compound  space group  theory  result
Nb3MoS6  P6322  r2SCAN meta-GGA  net moment per formula unit 0.00 μB
KMo2O4  P-1  r²SCAN+rVV10  net magnetic moment 0.00 μB per formula unit